Simulation summary

Within r²SCAN, Sc₃Se₂Si (#71) is found to have an absorption of a small sphere in water (400 to 700 nm) of 15 μm²/μm³ and an absorption of a small sphere in water (700 to 1350 nm) of 9.3 μm²/μm³.